DFT results

Heusler LiPd2Ga, wavelength: 633, thickness: 10 | PBEsol | b*: 6 | C*: 8 | total solar absorptance of a smooth, flat surface: 31 % | visible light transmittance of a film 10 nm thick: 40 % | spectral bandwidth of optical hyperbolicity: 0.00 eV | polarization-dependent reflectance difference (633 nm): 0 points
BaTaO3 in Pm-3m, wavelength: 633, thickness: 200 | PBEsol | b*: 62 | C*: 65 | total solar absorptance of a smooth, flat surface: 42 % | visible light transmittance of a film 200 nm thick: 3 % | spectral bandwidth of optical hyperbolicity: 0.00 eV | polarization-dependent reflectance difference (633 nm): 0 points
Cu3Au-type Pt3Ge, wavelength: 800, thickness: 10 | PBEsol | b*: 1 | C*: 8 | total solar absorptance of a smooth, flat surface: 44 % | visible light transmittance of a film 10 nm thick: 6 % | spectral bandwidth of optical hyperbolicity: 0.00 eV | polarization-dependent reflectance difference (800 nm): 0 points
MgHgIn in #107, wavelength: 260, thickness: 10 | r2SCAN | b*: 2 | C*: 2 | total solar absorptance of a smooth, flat surface: 11 % | visible light transmittance of a film 10 nm thick: 19 % | spectral bandwidth of optical hyperbolicity: 0.00 eV | polarization-dependent reflectance difference (260 nm): 0 points
Au3Cd in P63/mmc, wavelength: 633, thickness: 10 | PBEsol | b*: 16 | C*: 17 | total solar absorptance of a smooth, flat surface: 21 % | visible light transmittance of a film 10 nm thick: 46 % | spectral bandwidth of optical hyperbolicity: 0.00 eV | polarization-dependent reflectance difference (633 nm): 1 points
Nb2SiB2 in #127, wavelength: 633, thickness: 10 | PBEsol | b*: 2 | C*: 2 | total solar absorptance of a smooth, flat surface: 43 % | visible light transmittance of a film 10 nm thick: 21 % | spectral bandwidth of optical hyperbolicity: 0.00 eV | polarization-dependent reflectance difference (633 nm): 3 points
ScPtSn in F-43m, wavelength: 633, thickness: 10 | PBEsol | b*: 0.00 | C*: 6 | total solar absorptance of a smooth, flat surface: 54 % | visible light transmittance of a film 10 nm thick: 23 % | spectral bandwidth of optical hyperbolicity: 0.00 eV | polarization-dependent reflectance difference (633 nm): 0 points
YNiSi3 in #65, wavelength: 200, thickness: 10 | r2SCAN | b*: 0.00 | C*: 0.00 | total solar absorptance of a smooth, flat surface: 47 % | visible light transmittance of a film 10 nm thick: 22 % | spectral bandwidth of optical hyperbolicity: 0.00 eV | polarization-dependent reflectance difference (200 nm): 9 points
RaBaPt in #160, wavelength: 633, thickness: 10 | r2SCAN | b*: 14 | C*: 15 | total solar absorptance of a smooth, flat surface: 56 % | visible light transmittance of a film 10 nm thick: 55 % | spectral bandwidth of optical hyperbolicity: 0.00 eV | polarization-dependent reflectance difference (633 nm): 2 points
NiSiTe in #216, wavelength: 633, thickness: 10 | PBEsol | b*: 11 | C*: 11 | total solar absorptance of a smooth, flat surface: 35 % | visible light transmittance of a film 10 nm thick: 16 % | spectral bandwidth of optical hyperbolicity: 0.00 eV | polarization-dependent reflectance difference (633 nm): 0 points
SrCu2GeSb in P4/nmm, wavelength: 532, thickness: 10 | PBEsol | b*: -2 | C*: 4 | total solar absorptance of a smooth, flat surface: 44 % | visible light transmittance of a film 10 nm thick: 38 % | spectral bandwidth of optical hyperbolicity: 0.00 eV | polarization-dependent reflectance difference (532 nm): 12 points
Ba2BiPtO6 in #225, wavelength: 633, thickness: 200 | PBEsol | b*: 1 | C*: 1 | total solar absorptance of a smooth, flat surface: 67 % | visible light transmittance of a film 200 nm thick: 0.0 % | spectral bandwidth of optical hyperbolicity: 0.00 eV | polarization-dependent reflectance difference (633 nm): 0 points
Ca2Pd in #62, wavelength: 300, thickness: 10 | r2SCAN | b*: 19 | C*: 20 | total solar absorptance of a smooth, flat surface: 35 % | visible light transmittance of a film 10 nm thick: 56 % | spectral bandwidth of optical hyperbolicity: 0.00 eV | polarization-dependent reflectance difference (300 nm): 11 points
Ba4Mg21Te5 in #150, wavelength: 633, thickness: 10 | r2SCAN+rVV10 | b*: 11 | C*: 11 | total solar absorptance of a smooth, flat surface: 27 % | visible light transmittance of a film 10 nm thick: 45 % | spectral bandwidth of optical hyperbolicity: 0.16 eV | polarization-dependent reflectance difference (633 nm): 7 points
LiZnGe in #129, wavelength: 633, thickness: 10 | PBEsol | b*: -9 | C*: 20 | total solar absorptance of a smooth, flat surface: 40 % | T_vis (10 nm film): 43 % | spectral bandwidth of optical hyperbolicity: 0.00 eV
Li2Sc3O5 in #12, wavelength: 633, thickness: 200 | PBEsol | b*: 22 | C*: 31 | total solar absorptance of a smooth, flat surface: 64 % | visible light transmittance of a film 200 nm thick: 15 % | spectral bandwidth of optical hyperbolicity: 0.41 eV | polarization-dependent reflectance difference (633 nm): 47 points
Y6Cu5Si7 in #189, wavelength: 633, thickness: 10 | PBEsol | b*: 1 | C*: 1 | total solar absorptance of a smooth, flat surface: 48 % | visible light transmittance of a film 10 nm thick: 35 % | spectral bandwidth of optical hyperbolicity: 0.00 eV | polarization-dependent reflectance difference (633 nm): 3 points
CaOsB in #129, wavelength: 1000, thickness: 10 | r2SCAN | b*: -13 | C*: 14 | total solar absorptance of a smooth, flat surface: 57 % | visible light transmittance of a film 10 nm thick: 72 % | spectral bandwidth of optical hyperbolicity: 0.00 eV | polarization-dependent reflectance difference (1000 nm): 26 points
Zr3CN2 in #164, wavelength: 800, thickness: 10 | PBEsol | b*: 25 | C*: 37 | total solar absorptance of a smooth, flat surface: 34 % | visible light transmittance of a film 10 nm thick: 72 % | spectral bandwidth of optical hyperbolicity: 0.00 eV | polarization-dependent reflectance difference (800 nm): 2 points
LiScPt2 in #225, wavelength: 633, thickness: 10 | PBEsol | b*: 20 | C*: 21 | total solar absorptance of a smooth, flat surface: 28 % | visible light transmittance of a film 10 nm thick: 39 % | spectral bandwidth of optical hyperbolicity: 0.00 eV | polarization-dependent reflectance difference (633 nm): 0 points